crystal, symmetry, system, functional, remark, magnetic moment [μ_B/atom]
Li4NpO5, I4/m, -, r2SCAN+rVV10, -, 0.00
KTl₂ReBr₈, "P2/m, #10", -, r2SCAN+rVV10, -, 0.17
La₂S₃, "Ia3̄, #206", -, r2SCAN+rVV10, -, 0.00
ScFeRh2, P4/mmm, -, r²SCAN, -, 0.00
CuFeBr2Cl2, P1, -, r2SCAN+U+rVV10, -, 0.00
Co₅Si₃, "Cmmm, #65", keeping the Co₅Ge₃ lattice, LDA, -, 0.00
Cr₂OSeBr₂, "Pmmn, #59", P = 1 GPa, rVV10, -, 1.00
AuRuF₆, "R3̄, #148", -, r²SCAN, -, 0.38
VW₂Se₄Te₂, "P3m1, #156", -, LDA, -, 0.09
NaMn₂Sb₃O₆, "C2/m, #12", -, r2SCAN+U, -, 0.00
Ca₂Au₂CoNiP₄, "C222, #21", -, HISS, doubtful: the cell isn't fully relaxed, 0.18
Ba₂SrMn₂O₈, "R3̄m, #166", (0001) plane strained biaxially by +1.5%, TASK, -, 0.31
KBaTiF₆, "C2/c, #15", -, r2SCAN+U, -, 0.11
CsCl-type YbPd, -, -, r²SCAN, the magnetic order is undecided, 0.00
Ta₄V₁₃Cr₃B₁₆, "Pmmm, #47", -, r²SCAN, the magnetic order is undecided, 0.03
CoRh₆Ag, "P4/mmm, #123", -, HISS, not the ground state, 0.03
CaNdAlO₄, "I4mm, #107", -, r²SCAN, 4f moments left out, 0.00
Ni3AgAs3, C2/m, -, r2SCAN+rVV10, -, 0.00
gamma-TiAl, "P4/mmm, #123", -, vdW-DF-cx, -, 0.00
KFeAs₂O₇, "P1̄, #2", -, r2SCAN+U, -, 0.00
Hf3MnRu2, P4/mmm, -, vdW-DF2, -, 0.00
Ag3Al2V3O12, Ia-3d, -, r²SCAN, -, 0.00
Ni2MnCl6, C2/m, -, r2SCAN+U+rVV10, -, 0.00
BaSc₃Bi, "I4/mmm, #139", -, r2SCAN+rVV10, -, 0.15
MnRh₂Pt₆, "C2/m, #12", -, HISS, not the ground state, 1.07
V2Mn2Co2GeSi, P-4m2, -, r²SCAN, -, 0.25
Ca₂FePdO₆, "P2₁/c, #14", -, r2SCAN+U, -, 0.00
NaMn₄Ge₂, "P4/nmm, #129", -, r²SCAN, -, 0.00
Ta₃CoRu₂, "Cmmm, #65", -, r²SCAN, -, 0.00
Y₃FeAg, -, "(010)-oriented slab, thickness ≈ 8 Å, indices referred to the ordered cell, Au substituted for the outermost Ag", HSE06, -, 0.14
antiperovskite La₃AlC, -, -, r2SCAN+rVV10, -, 0.00
CuPI₅, "P4̄2m, #111", -, r2SCAN+rVV10, -, 0.00